DFT results

Within r²SCAN, ordered CaSn0.75Ge0.25 [Pmm2] is found to have a volume of the conventional unit cell (8 atoms) of 231.4 Å³ and a volume per atom of 28.92 Å³.
Within revTPSS, Sr2SnBr8 [C2/m] is found to have a unit cell volume (Z = 2) of 750.7 Å³ and a volume per atom of 34.12 Å³.
La3Au3Sb4 [I-43d] was studied in r2SCAN+D4, where its unit cell volume (Z = 4) equals 1050 Å³ and its volume per atom equals 26.26 Å³.
Within SevenNet-0 (machine-learned potential), BaFeRhP2 [I-4m2] is found to have a unit cell volume of 194.3 Å³, a number of atoms in the cell of 10 and a volume per atom of 19.43 Å³.
Within GFN1-xTB (tight binding), In4P2AsSb [I-4] is found to have a volume of the conventional unit cell of 457.0 Å³ and a number of formula units Z of 2.
ε-Ag3Sn was studied in PBEsol, where its unit cell volume equals 145.3 Å³ and its number of atoms in the cell equals 8.
Within optB88-vdW, TaMoRhCo [Fmmm] is found to have a volume of the conventional unit cell of 462.1 Å³ and a number of formula units Z of 8.
Within PBE, VOTe [Cmmm] is found to have a volume of the unit cell (Z = 4) of 201.3 Å³.